{"compound": "Ca2VCl6", "space_group": "R-3", "method": "DFT-PBE", "conventional cell volume (hexagonal axes) [Å³]": 808.9, "number of atoms in the cell": 27, "volume per atom [Å³]": 29.96}
{"compound": "Sc3Ru2Ir", "space_group": "P4/mmm", "method": "SevenNet-0 (machine-learned potential)", "conventional cell volume [Å³]": 99.94, "number of atoms in the cell": 6, "volume per atom [Å³]": 16.66}
{"compound": "CdHgSeTe", "space_group": "R3m", "method": "DFT (LDA)", "conventional cell volume (hexagonal axes) [Å³]": 738.1, "number of atoms in the cell": 24, "volume per atom [Å³]": 30.75}
{"compound": "Sc4P2Se3", "space_group": "C2/m", "method": "DFT-HSE06", "conventional cell volume [Å³]": 408.3, "number of atoms in the cell": 18}
{"compound": "antifluorite Rh2As", "method": "DFT-HSE06", "conventional cell volume (12 atoms) [Å³]": 181.0}
{"compound": "Ba2Ag5LaSe5S", "space_group": "Cm", "method": "PET-OMat-S (machine-learned potential)", "conventional cell volume (28 atoms) [Å³]": 747.6}
{"compound": "PtRu2", "space_group": "I4/mmm", "method": "DFT-PBE", "conventional cell volume (Z = 2) [Å³]": 86.39}
{"compound": "NaCeP2Se6", "space_group": "P2_1/c", "method": "r2SCAN+rVV10", "conventional cell volume (40 atoms) [Å³]": 1010, "volume per atom [Å³]": 25.24}
{"compound": "AlB5N6", "space_group": "Amm2", "method": "GFN1-xTB (tight binding)", "remark": "doubtful: it relaxed to a cell whose proportions differ from the given one's by over 8%", "conventional cell volume (24 atoms) [Å³]": 263.2}
{"compound": "ScNi5Al4", "space_group": "P4/mmm", "method": "DFT-r2SCAN", "conventional cell volume [Å³]": 124.6, "number of formula units Z": 1}
{"compound": "Mg3Cd4S7", "space_group": "P6_3", "method": "DFT-r2SCAN", "conventional cell volume [Å³]": 674.8, "number of formula units Z": 2}
{"compound": "SrGa2O4", "space_group": "P21/m", "method": "DFT-r2SCAN", "conventional cell volume [Å³]": 170.2, "number of formula units Z": 2, "volume per atom [Å³]": 12.16}
{"compound": "BaPCl", "space_group": "Cc", "method": "DFT-r2SCAN", "conventional cell volume (Z = 4) [Å³]": 374.1}
{"compound": "WCo", "space_group": "Pmma", "method": "PET-OMat-S (machine-learned potential)", "conventional cell volume (Z = 2) [Å³]": 52.61}
{"compound": "Co2AlGa2", "space_group": "P-3m1", "method": "DFT-PBEsol", "conventional cell volume (Z = 1) [Å³]": 66.19}
{"compound": "GeBi2Se2Te2", "space_group": "R3m", "method": "rVV10", "conventional cell volume (hexagonal axes) [Å³]": 656.3, "number of formula units Z": 3, "volume per atom [Å³]": 31.25}
{"compound": "La2Cu2AlGa5", "space_group": "Amm2", "method": "PET-OMat-S (machine-learned potential)", "conventional cell volume (20 atoms) [Å³]": 390.7, "volume per atom [Å³]": 19.54}
{"compound": "Ga2AlP2As", "space_group": "I-4m2", "method": "DFT-r2SCAN", "conventional cell volume [Å³]": 253.4, "number of formula units Z": 2}
{"compound": "La6PSe5", "space_group": "C2/m", "method": "r2SCAN+rVV10", "conventional cell volume (Z = 2) [Å³]": 672.7, "volume per atom [Å³]": 28.03}
{"compound": "Hf5Ge3Si2O20", "space_group": "I-4", "method": "DFT-r2SCAN", "conventional cell volume (120 atoms) [Å³]": 1211}
{"compound": "In5AlP6", "space_group": "C2/m", "method": "DFT-r2SCAN", "remark": "doubtful: this method may have relaxed the cell to another structure than the given one", "conventional cell volume (24 atoms) [Å³]": 493.6}
{"compound": "V2ZnGa", "space_group": "P4/mmm", "method": "DFT-r2SCAN", "conventional cell volume [Å³]": 56.12, "number of formula units Z": 1}
{"compound": "ordered InP0.5As0.5", "space_group": "P3m1", "method": "DFT-r2SCAN", "conventional cell volume (4 atoms) [Å³]": 108.3}
{"compound": "Ti3MoRu2", "space_group": "Cmmm", "method": "DFT-PBEsol", "conventional cell volume [Å³]": 173.8, "number of formula units Z": 2, "volume per atom [Å³]": 14.48}
{"compound": "Y2Hf2O7", "space_group": "C2/m", "method": "DFT-r2SCAN", "conventional cell volume [Å³]": 355.6, "number of atoms in the cell": 22}
{"compound": "rock-salt InP", "method": "DFT-HSE06", "conventional cell volume (Z = 4) [Å³]": 164.7, "volume per atom [Å³]": 20.59}
{"compound": "A15 V3Sn", "space_group": "Pm-3n", "method": "DFT-PBEsol", "conventional cell volume (Z = 2) [Å³]": 117.6}
{"compound": "Cd4ZnSTe4", "space_group": "R3m", "method": "Stillinger-Weber (force field)", "conventional cell volume (hexagonal axes) [Å³]": 925.4, "number of formula units Z": 3}
{"compound": "BaAl2Se4", "space_group": "Ama2", "method": "DFT-r2SCAN", "conventional cell volume (28 atoms) [Å³]": 849.9, "volume per atom [Å³]": 30.35}
{"compound": "FeCo2Ni", "space_group": "Pmm2", "method": "DFT-PBEsol", "conventional cell volume (4 atoms) [Å³]": 42.15}
{"compound": "BiSeI", "space_group": "C2/m", "method": "rev-vdW-DF2", "conventional cell volume [Å³]": 413.4, "number of atoms in the cell": 12, "volume per atom [Å³]": 34.45}
{"compound": "LiLuNiSi", "space_group": "F-43m", "method": "B3LYP", "conventional cell volume [Å³]": 235.7, "number of atoms in the cell": 16}